LaAgMgGa4 intermetallic (P4/mmm, tetragonal); DFT-PBEsol; electronic density of states near the Fermi level (within about 0.2 eV): 0.435 states/eV per atom; arithmetic mean of the Voigt and Reuss shear moduli: 38.03 GPa; E_Hill: 95.84 GPa; elastic stiffness constant C11: 114.3 GPa; elastic stiffness constant C12: 26.13 GPa; elastic stiffness constant C13: 45.59 GPa
Sn4OSe3 (Pmn21, orthorhombic); hybrid DFT (HSE06); calculated smallest valence-to-conduction band separation at the same k-point: 1.48 eV; calculated band gap with SOC: 0.84 eV; calculated Eg^dir (with SOC): 1.45 eV
B4 zinc(II) oxide, pair made of sulfur on the oxygen site and a zinc-site vacancy; DFT (r2SCAN) (remark: S_O–v_Zn can rearrange into a lower defect); ε(0/+) − Ev: 0.26 eV; ε(2−/0) − Ev: 0.68 eV
CuMg2GeSe4 (I-42m, tetragonal); r2SCAN+rVV10; single-crystal elastic constant C11: 68.1 GPa; single-crystal elastic constant C12: 48.8 GPa; single-crystal elastic constant C13: 47.0 GPa; single-crystal elastic constant C33: 63.3 GPa; single-crystal elastic constant C44: 18.2 GPa; single-crystal elastic constant C66: 0.8 GPa
rock-salt barium telluride (Fm-3m, cubic), antimony on the tellurium site; r2SCAN+rVV10 with HSE06 band edges; zero-phonon energy for electron capture at a centre of charge 0: 1.28 eV; E_rel (e⁻ capture at q = 0): 0.29 eV; average phonon energy ⟨ħω⟩ for electron trapping at a defect of charge 0: 13 meV; Huang–Rhys factor (lower bound) for electron capture in the 0 charge state: 22.0; classical electron capture barrier for charge state 0: 0.85 eV; luminescence band maximum for radiative capture of an electron by the defect with charge 0: 0.99 eV
Fe2CuGa intermetallic (P4/mmm, tetragonal); DFT (r2SCAN); average Bader charge of Fe: 0.16 e; average Bader charge of Cu: -0.33 e; average Bader charge of Ga: 0.02 e
MoNi14Ga intermetallic (P4/mmm, tetragonal); DFT (r2SCAN); magnitude of e²qQ/h at the Ga site: 1.26 MHz; maximum gallium nuclear quadrupole resonance (NQR) frequency: 0.632 MHz
CaAl4Te7 (calcium aluminum telluride) (Pmn21, orthorhombic); r2SCAN+rVV10; energy above the ground-state hull: 59 meV per atom; cohesive energy: 3.59 eV per atom; density: 4.19 g/cm3; E_form (SOC): -0.690 eV per atom
(0001) palmierite-type Ba3Nb2O8 surface, Ba termination above 3 O; DFT (r2SCAN); out-of-plane displacement of outer barium atoms (positive away from the slab centre): -0.18 Å
Pd6PtSn12 intermetallic (R-3, rhombohedral); DFT (r2SCAN); average volume of palladium atoms by Bader partitioning: 22.6 Å^3; average volume of platinum atoms by Bader partitioning: 27.1 Å^3; average volume of tin atoms by Bader partitioning: 23.9 Å^3
BaPdSb (barium palladium antimonide) (P-6m2, hexagonal); AM05; electronic density of states near the Fermi level (within about 0.2 eV): 0.698 states/eV per atom; average Fermi velocity: 4.210 10⁵ m/s
Sr2Zn4In3Al intermetallic (P-4m2, tetragonal); DFT (r2SCAN); spectral position of the reflectivity minimum: 480 nm; dip reflectivity R_dip: 52 %
V4AuGaC2 (P-6m2); DFT (r2SCAN); phonon energy ħω below which 50% of the resistivity ρ(77 K) arises: 16 meV
Ta2Se (tantalum selenide) (P4/nmm, tetragonal); Eliashberg theory (on r2SCAN's linear response, with PBEsol's spin-orbit correction); intrinsic coherence length ξ0 (r²SCAN, SOC-corrected where applicable): 22 nm; λep⟨(ħω)²⟩ in r²SCAN, including any correction for spin–orbit coupling: 192 meV²; α²F-weighted log-average phonon energy from r2SCAN, including any correction for SOC: 12.0 meV
BaPd2Ge (Pmmn); DFT (r2SCAN) (remark: metallic, and in good metals electrons carry most of the heat); K/G: 3.38; longitudinal sound velocity: 3.36 km s⁻¹; transverse sound velocity: 1.55 km s⁻¹; average sound speed v_avg: 1.75 km s⁻¹; T_Debye: 181 K; minimum phonon thermal conductivity: 0.44 W/m·K
ZrSi2-type titanium digermanide; DFT (r2SCAN); electron–phonon coupling constant λ: 0.22; Σλ_ν/λ for the three lowest phonon branches (ν = 1–3): 16 %; superconducting Tc: 0.00 K; anisotropic superconducting transition temperature: 0.00 K; electronic specific heat coefficient γ including electron-phonon enhancement: 2.4 mJ/(K² mol of formula units); N(EF) for both spins: 0.27 per eV per atom
Rb3Tl3ZnF8 (R-3m); DFT (r2SCAN); m* of holes parallel to the (001) plane: 16 m_e; hole effective mass along the c axis: 23 m_e
V4Cr3Fe (P4/mmm); DFT (r2SCAN); bare intraband plasma frequency ħω_p: 4.85 eV; smallest principal Drude plasma energy ħω_p: 4.74 eV; lowest plasmon energy: 10.40 eV; solar absorptivity of the opaque material: 42 %; T_lum (film thickness 10 nm): 16 %; energy width ΔE of the hyperbolic window: 0.00 eV
Ca2Rh2Zn (Immm); MACE-MPA-0 (machine-learned potential) (remark: without LO-TO splitting); maximum zone-center phonon frequency (no LO-TO splitting): 198 cm⁻¹
CrV2Te3Se (Cm); DFT (r2SCAN); bulk elastic modulus: 61 GPa
caesium niobate (CsNbO3) (P21/c, monoclinic), at 600 K; DFT (r2SCAN); median group velocity of heat-carrying phonons along the direction of highest thermal conductivity: 1.2 km s⁻¹; median lifetime of the phonons responsible for heat conduction along the easiest heat-flow direction: 0.49 ps
AlSiP (R3m); DFT (r2SCAN); one-dimensional r.m.s. amplitude of vibration of aluminum atoms at 298 K: 0.084 Å; one-dimensional r.m.s. amplitude of vibration of silicon atoms at 298 K: 0.079 Å; one-dimensional r.m.s. amplitude of vibration of phosphorus atoms at 298 K: 0.079 Å
NdCuCoP2 (neodymium copper cobalt phosphide) (I-4m2, tetragonal); DFT-PBEsol; electronic density of states near the Fermi level (within about 0.2 eV): 1.516 states/eV per atom; spin polarisation near the Fermi level: 72.71 %; maximum site-projected spin moment: 2.943 Bohr magnetons
Na3Cd2AsO6 (C2/m, monoclinic), silicon on the arsenic site; r2SCAN with HSE06 band edges (remark: further charges may be stable); acceptor ionization energy (−/0): 1.42 eV; Ec − ε(−/0): 1.55 eV